DFT results

[r²SCAN+U] tetragonal NbHfCrO6 (P4_2nm): energy above hull (E_hull) = 31 meV per atom, mass per unit volume = 6.77 g cm⁻³, formation energy with SOC = -3.104 eV/atom
[r²SCAN+U] rhombohedral PuPb3O6 (R-3): energy above hull (E_hull) = 115 meV per atom, mass per unit volume = 9.27 g cm⁻³